First-principles data

crystal	symmetry	case	functional	result
ordered Cs0.5Rb0.5I	R-3m, no. 166	temperature: 300	self-consistent phonons (a learned potential corrected by r2SCAN+rVV10, on DFT's structure as the potential relaxed it when warm)	lowest static frequency in the superlattice at 300 K by SCPH in a potential corrected to r2SCAN 14 cm⁻¹; static frequency of the softest mode that doubles the cell at 300 K by SCPH in a potential corrected to r2SCAN 19 cm⁻¹; static frequency of the lowest optical mode at Γ at 300 K by SCPH in a potential corrected to r2SCAN 48 cm⁻¹; anharmonicity σ at 300 K by SCPH as relaxed by a learned potential corrected to r2SCAN+rVV10 0.38; vibrational free energy at 300 K by SCPH in a potential corrected to r2SCAN -106.6 meV per atom; vibrational entropy at 300 K by SCPH in a potential corrected to r2SCAN 118.8 J/(mol K)
ScSiTe3	P-31m	temperature: 300	self-consistent phonons (a learned potential corrected by r2SCAN+rVV10, on DFT's structure as the potential relaxed it when warm)	lowest static frequency in the superlattice at 300 K by SCPH in a potential corrected to r2SCAN 6 cm⁻¹; static frequency of the softest mode that doubles the cell at 300 K by SCPH in a potential corrected to r2SCAN 6 cm⁻¹; static frequency of the lowest optical mode at Γ at 300 K by SCPH in a potential corrected to r2SCAN 58 cm⁻¹; anharmonicity σ at 300 K by SCPH in a potential corrected to r2SCAN+rVV10 0.19; vibrational free energy at 300 K by SCPH in a potential corrected to r2SCAN -33.3 meV per atom; vibrational entropy at 300 K by SCPH in a potential corrected to r2SCAN 188.0 J/(mol K)